DFT results

Within r2SCAN with spin–orbit coupling, K₅CaTaP₄ in Cc is found to have a hole-band spin splitting of 0.00 meV, a conduction-band spin splitting of 10 meV and a spin-splitting strength α in the conduction band of 0.10 eV Å.
Within r2SCAN with spin–orbit coupling, RbLiPbCl₆ in P312 is found to have a hole-band spin splitting of 15 meV, a valence-band spin-splitting coefficient α of 0.06 eV Å and a conduction-band spin splitting of 0.00 meV.
Within r2SCAN with spin–orbit coupling, WSiO₅ in C2/c is found to have a hole-band spin splitting of 0.00 meV, a valence-band spin-splitting coefficient α of 0.00 eV Å, a conduction-band spin splitting of 0.00 meV and a spin-splitting strength α in the conduction band of 0.00 eV Å.
Within r2SCAN with spin–orbit coupling, K2PdS8O26 in P-1 is found to have a hole-band spin splitting of 0.00 meV, a valence-band spin-splitting coefficient α of 0.00 eV Å, a conduction-band spin splitting of 0.00 meV and a spin-splitting strength α in the conduction band of 0.00 eV Å.
Within r2SCAN with spin–orbit coupling, Tl₂ZnGeCl₆ in R-3 is found to have a hole-band spin splitting of 0.00 meV, a valence-band spin-splitting coefficient α of 0.00 eV Å, a conduction-band spin splitting of 0.00 meV and a spin-splitting strength α in the conduction band of 0.00 eV Å.
Within r2SCAN with spin–orbit coupling, claudetite (As2O3) in P21/c is found to have a hole-band spin splitting of 0.00 meV, a valence-band spin-splitting coefficient α of 0.00 eV Å, a conduction-band spin splitting of 0.00 meV and a spin-splitting strength α in the conduction band of 0.00 eV Å.
Within r2SCAN with spin–orbit coupling, KSrBeCl₅ in C2/c is found to have a hole-band spin splitting of 0.00 meV, a valence-band spin-splitting coefficient α of 0.00 eV Å, a conduction-band spin splitting of 0.00 meV and a spin-splitting strength α in the conduction band of 0.00 eV Å.
Al₃BN₄ in Cm was studied in r2SCAN with spin–orbit coupling, where its hole-band spin splitting equals 0.00 meV and its conduction-band spin splitting equals 0.00 meV.
Hf3TiO8 in P-1 was studied in r2SCAN with spin–orbit coupling, where its hole-band spin splitting equals 0.00 meV, its valence-band spin-splitting coefficient α equals 0.00 eV Å, its conduction-band spin splitting equals 0.00 meV and its spin-splitting strength α in the conduction band equals 0.00 eV Å.
Within r2SCAN with spin–orbit coupling, Na₂Zn₃Cl₈ in R-3m is found to have a hole-band spin splitting of 0.00 meV, a valence-band spin-splitting coefficient α of 0.00 eV Å, a conduction-band spin splitting of 0.00 meV and a spin-splitting strength α in the conduction band of 0.00 eV Å.
Within r2SCAN with spin–orbit coupling, BaBOF₃ in P2₁/c is found to have a hole-band spin splitting of 0.00 meV, a valence-band spin-splitting coefficient α of 0.00 eV Å, a conduction-band spin splitting of 0.00 meV and a spin-splitting strength α in the conduction band of 0.00 eV Å.
RbKS₂ in P-62m was studied in r2SCAN with spin–orbit coupling, where its hole-band spin splitting equals 0.00 meV and its conduction-band spin splitting equals 0.00 meV.